First-principles data

formula, space group, theory, remark, result
MgCdAl4O8, F-43m, PBEsol, -, volume of the conventional unit cell (56 atoms) 563.8 Å³
MgTaRuIr, F-43m, r2SCAN, -, volume of the unit cell (Z = 4) 242.2 Å³
L12 TiRh3, -, SCAN, -, unit cell volume 55.61 Å³; number of atoms in the cell 4; volume per atom 13.90 Å³
Au2CuSbS4, I-42m, PET-OMAD-S (machine-learned potential), -, cell volume V (16 atoms) 345.3 Å³
CuZn2AlSe4, I-42m, r2SCAN, -, cell volume V 354.7 Å³; number of formula units Z 2
Bi8Pd3Rh, C2/m, r2SCAN, -, conventional cell volume (Z = 2) 601.9 Å³
tetragonal PbTiO3, P4mm, LAK, doubtful: it relaxed to a cell whose proportions differ from the given one's by over 8%, volume of the unit cell (Z = 1) 69.79 Å³
CoFe2Se4, Cmcm, r2SCAN, -, cell volume (28 atoms) 666.7 Å³
Bi2Te2Se, R-3m, PET-MAD-S 1.6+D3(BJ) (machine-learned potential), -, "unit-cell volume (hexagonal axes, Z = 3) 488.9 Å³"
rutile OsO2, -, PBEsol, -, volume of the conventional unit cell 63.83 Å³; number of formula units Z 2
GdGe39SbTe8Se31, P1, r2SCAN, -, cell volume 2078 Å³; number of formula units Z 1
GaAl3O6, R3, PBEsol, -, unit cell volume (hexagonal axes) 265.8 Å³; number of formula units Z 3; volume per atom 8.860 Å³
K2NiF4-type Ba2PbO4, -, LDA, -, unit-cell volume 242.3 Å³; number of formula units Z 2
BaOsGeO6, P-31m, r2SCAN, -, cell volume 267.8 Å³; number of atoms in the cell 18
Hf3ZrSe8, P2/m, PBEsol, -, conventional cell volume 291.9 Å³; number of formula units Z 1
MgPbO2, P4mm, rev-vdW-DF2, -, cell volume V 70.00 Å³; number of atoms in the cell 4
TaV4Ni, Cmmm, PET-OMat-S (machine-learned potential), -, volume of the unit cell 165.9 Å³; number of formula units Z 2; volume per atom 13.82 Å³
La6Sc4Al5BO24, I-4c2, HSE06, -, unit cell volume 2006 Å³; number of atoms in the cell 160
cubic PbZrO3, Pm-3m, HSE06, -, cell volume (Z = 1) 71.40 Å³; volume per atom 14.28 Å³
InTe, R3m, LDA, -, "unit cell volume (hexagonal axes, Z = 6) 410.9 Å³"
In2GaAs3, I4/mmm, PBEsol, -, volume of the unit cell 256.0 Å³; number of formula units Z 2; volume per atom 21.34 Å³
CdMgS2, R3m, SCAN+rVV10, -, conventional cell volume (hexagonal axes) 567.5 Å³; number of formula units Z 6; volume per atom 23.65 Å³
B2 RhAl, Pm-3m, PBE0, -, volume of the unit cell 26.18 Å³; number of formula units Z 1
Ra2BaWO6, Fm-3m, r2SCANh, -, unit cell volume (Z = 4) 704.4 Å³
BaPd2SnSb, P21/m, r2SCAN, -, unit cell volume (10 atoms) 243.8 Å³; volume per atom 24.38 Å³
Ti4CrN5, Immm, SevenNet-0 (machine-learned potential), -, conventional cell volume (Z = 2) 191.0 Å³; volume per atom 9.548 Å³
RuVCl6, P31m, r2SCAN+U+rVV10, -, unit cell volume (8 atoms) 186.0 Å³
Ir5Al, P4/mmm, r2SCAN, -, volume of the conventional unit cell (6 atoms) 87.88 Å³; volume per atom 14.65 Å³
MgGa2SiP4, I-42m, r2SCAN, -, unit-cell volume (16 atoms) 329.5 Å³
LiMgN, P4/nmm, r2SCAN+rVV10, -, volume of the unit cell (6 atoms) 65.16 Å³; volume per atom 10.86 Å³
Ca4SbI5, C2/m, r2SCAN+rVV10, -, unit cell volume 756.4 Å³; number of formula units Z 2
Ca2Pd3Zn14, R-3m, r2SCAN, -, cell volume V (hexagonal axes) 913.7 Å³; number of formula units Z 3; volume per atom 16.03 Å³